DFT (LDA) gives a neutral Br self-interstitial in Br2 Li5 N1 [Immm] (40-atom cell) a net spin moment of the cell of 0.999 μB and a largest spin moment on one atom of 0.429 μB.

DFT-r2SCAN predicts that Mg5CrSi6O18 [Imm2] (close pair) has a net spin moment of the cell of 8 μB, a largest spin moment on one atom of 3.304 μB and an interaction energy of the pair (negative for attraction) of 0.005 eV.

DFT (LDA) predicts that Ge incorporated on the As sublattice in As2 Fe4 Y1 [P4₂/mnm] (1 in 8) (remark: doubtful) has a net spin moment of the cell of 27.65 μB.

PBEsol+D3(BJ) predicts that Ga substituting for Zn in LiZnCl3 [Cmc21] (1 in 6) has a net spin moment of the cell of 1 μB and a largest spin moment on one atom of 0.408 μB.

DFT-PBEsol gives Ta substituting for Sc (site 1 of 2) in cubic Sc2O3 [Ia-3] (1 in 16) (remark: doubtful) a net spin moment of the cell of 1.906 μB.

OFR2 predicts that a neutral Ta-on-Co antisite in TiTaFeCo [F-43m] (32-atom cell) (remark: doubtful) has a net spin moment of the cell of 11.45 μB.

DFT-PBEsol gives a neutral As vacancy (next to 2 Al and 2 Ga) in GaAl5P4As2 [Cm] (36-atom cell) (remark: doubtful) a net spin moment of the cell of 0.242 μB and a largest spin moment on one atom of 0.031 μB.

HSEsol predicts that a neutral Tl-on-Os antisite in OsTlO3 [R-3] (40-atom cell) has a net spin moment of the cell of 1 μB and a largest spin moment on one atom of 1.478 μB.

DFT-PBEsol gives a neutral S vacancy defect (next to 4 Ca and 2 Sr) in ordered Sr₀.₈Ca₀.₂S [I4/mmm] (30-atom cell) (remark: doubtful) a net spin moment of the cell of 0.176 μB and a largest spin moment on one atom of 0.007 μB.

DFT-r2SCAN predicts that a neutral Ba vacancy defect (next to 1 Ge and 3 Si) in ordered Ba₂Si₀.₅Ge₀.₅ [R3̄m] (24-atom cell) (remark: doubtful: the moment doesn't fit the electron count, so bands are partly filled on this k-mesh) has a net spin moment of the cell of 0.662 μB and a largest spin moment on one atom of 0.072 μB.

DFT (LDA) gives neutral H in an interstitial position in Al2 Ga2 Mg1 O8 Zn1 [Imm2] (28-atom cell) a net spin moment of the cell of 1 μB and a largest spin moment on one atom of 0.283 μB.

PBEsol+SOC predicts that Ti substituting for In (site 2 of 2) in epsilon-InSe [P-6m2] (1 in 16) has a net spin moment of the cell of 0.961 μB, a largest spin moment on one atom of 0.747 μB and a largest orbital moment on one atom, in size of 0.026 μB.

DFT-PBEsol predicts that a neutral Ga vacancy defect in Br4 Cs1 Ga1 [Pnma] (24-atom cell) has a net spin moment of the cell of 1 μB and a largest spin moment on one atom of 0.414 μB.

r2SCAN+rVV10 gives a neutral In vacancy in Sc2In2GaN5 [R-3m] (30-atom cell) (remark: doubtful: the moment doesn't fit the electron count, so bands are partly filled on this k-mesh) a net spin moment of the cell of 2.52 μB and a largest spin moment on one atom of 0.500 μB.

r2SCAN+rVV10 predicts that Pb incorporated on the Al sublattice (site 1 of 5) in Al5 As1 In1 Sb5 [P3m1] (1 in 20) (remark: doubtful: the moment doesn't fit the electron count, so bands are partly filled on this k-mesh) has a net spin moment of the cell of 0.555 μB and a largest spin moment on one atom of 0.056 μB.

DFT-PBEsol predicts that W incorporated on the Cd sublattice in wurtzite CdSe (1 in 18) (remark: doubtful: the moment doesn't fit the electron count, so bands are partly filled on this k-mesh) has a net spin moment of the cell of 1 μB and a largest spin moment on one atom of 0.591 μB.

r2SCAN+rVV10 predicts that Ir incorporated on the Cu sublattice in stannite-type Cu₂HgSiTe₄ (1 in 8) (remark: doubtful: the moment doesn't fit the electron count, so bands are partly filled on this k-mesh) has a net spin moment of the cell of 0.915 μB and a largest spin moment on one atom of 0.382 μB.

DFT-PBEsol predicts that Ge incorporated on the As sublattice (4-fold site) in As1 Ba3 P1 [Cmmm] (1 in 6) (remark: doubtful: it relaxed to a cell whose proportions differ from the given one's by over 8%) has a net spin moment of the cell of 0.752 μB and a largest spin moment on one atom of 0.387 μB.

DFT-PBEsol predicts that a neutral Ca vacancy defect in Ca2 I1 N1 [P6₃/mmc] (32-atom cell) (remark: doubtful: the moment doesn't fit the electron count, so bands are partly filled on this k-mesh) has a net spin moment of the cell of 1.674 μB and a largest spin moment on one atom of 0.460 μB.

DFT-r2SCAN gives Cd substituting for In (site 2 of 3) in ScIn6AlN8 [C2/m] (1 in 12) (remark: doubtful) a net spin moment of the cell of 0.495 μB and a largest spin moment on one atom of 0.083 μB.

AM05 predicts that a neutral In vacancy defect (site 2 of 3) in Ga3 In3 N8 Sc2 [Cm] (32-atom cell) has a net spin moment of the cell of 3 μB and a largest spin moment on one atom of 0.798 μB.

DD-r2SCANH gives Cr incorporated on the Zn sublattice in wurtzite ZnSe [P6₃mc] (1 in 18) a net spin moment of the cell of 4 μB and a largest spin moment on one atom of 3.728 μB.

r2SCAN+D3(BJ) predicts that P incorporated on the O sublattice in Br2 O1 Sr2 [Ibam] (1 in 6) has a net spin moment of the cell of 1 μB.

DFT-PBEsol gives Ta incorporated on the Hf sublattice in C6 Hf1 Si2 Ti3 [P3m1] (1 in 4) a net spin moment of the cell of 0.972 μB and a largest spin moment on one atom of 0.047 μB.